Simulation summary

When tetragonal AlCrNbO₆ (space group P4₂nm) is calculated with r2SCAN+U, the O 2p PDOS per atom integrated over occupied states is 4.9 and the occupied O 2p band center relative to the valence band maximum is -3.18 eV.
When the rhombohedral KInSbH (112̄0) surface (space group R3m) (6.8 Å film) is calculated with LDA, the surface ionization energy is 3.99 eV.
We ran r2SCAN on tetragonal Sc₂ZrGaO (space group P4/mmm) and found that its reflectivity at 450 nm is 55 %, its reflectivity at 550 nm is 53 %, its reflectivity at 633 nm is 55 % and its reflectivity at 650 nm is 55 %.
When tetragonal BaMg₂AgAu (space group I4mm) is calculated with r2SCAN, the density of states at the Fermi energy is 0.45 per eV per atom.
We ran HSE06+SOC on alpha-NaFeO2-type SrHfN₂ (space group R3̄m) and found that its undoped electrical conductivity over relaxation time at 600 K is 0.00010 ×10¹⁸ per Ω m s and its undoped electrical conductivity over relaxation time at 900 K is 0.0077 ×10¹⁸ per Ω m s.
We ran r2SCAN on monoclinic ZrCo₃Ge₄ (space group Pm) and found that its mean atomic volume is 14.5 Å³ per atom.
We ran r2SCAN on Hf on Si's site next to Si on N's site in beta-Si3N4 (space group P63/m) (remark: Hf_Si–Si_N(+3) may not be converged) and found that its (3+/+) thermodynamic transition level above the valence band edge is 1.00 eV.
We ran HSE06 on selenium replacing astatine in trigonal GeBrAt (space group P3m1) (1 in 9) and found that its computed maximum gap around the Fermi energy is 2.218 eV and its computed ε(lowest unoccupied) − ε(highest occupied) is 0.000 eV.
We ran r2SCAN+U, with HSE06's ε∞ on orthorhombic lanthanum vanadite and found that its highest Γ-point phonon frequency including LO–TO splitting is 708 cm⁻¹ and its largest principal refractive index is 2.30.
When TmHIBr (space group R3m) is calculated with r2SCAN+rVV10, the shortest Tm–H distance is 2.21 Å, the shortest Tm–Br distance is 2.89 Å and the shortest H–I distance is 3.04 Å.
When tetragonal NaCa₂Ga₂N₂F (space group I4/mmm) (spin-orbit: if heavy) is calculated with r2SCAN, the electrical resistivity due to phonon scattering at room temperature along the least resistive direction is 11.12 μΩ-cm, the maximum-to-minimum directional resistivity ratio is 2318, the Ziman resistivity ρe-ph at T = 77 K (r²SCAN plus SOC correction, if any) is 2.70 μΩ-cm, the phonon-limited TCR at room temperature (r2SCAN, including any SOC correction) is 0.373 % per K, the τ_Drude (300 K, r2SCAN, SOC-corrected where applicable) is 22.7 fs and the bare plasma frequency from the r2SCAN functional, after any correction for spin-orbit effects is 3.60 eV.
We ran r2SCAN on monoclinic K₃Ca₂SbO₆ (space group C2/m) and found that its O 2p PDOS per atom integrated over occupied states is 5.2 and its occupied O 2p band center relative to the valence band maximum is -1.18 eV.
When trigonal ordered Hf₀.₅Zr₁.₅CSb (space group P3m1) is calculated with r2SCAN, the shortest Hf–C distance is 2.30 Å, the shortest Zr–C distance is 2.33 Å, the shortest Hf–Sb distance is 2.98 Å and the shortest Zr–Sb distance is 3.01 Å.
When tetragonal YPtAu (space group I4mm) is calculated with r2SCAN, the N(EF) including spin-orbit coupling is 0.42 per eV per atom.
When rhombohedral RbMnBr₂Cl (space group R3̄m) is calculated with r2SCAN+U+rVV10, the average Rb Bader charge is 0.88 e, the average Mn Bader charge is 1.38 e, the average Br Bader charge is -0.73 e and the average Cl Bader charge is -0.79 e.
We ran r2SCAN on monoclinic gold(III) phosphate (AuPO₄) (space group C2/c) and found that its modulus of elasticity in shear is 19 GPa and its Young's modulus of elasticity is 47 GPa.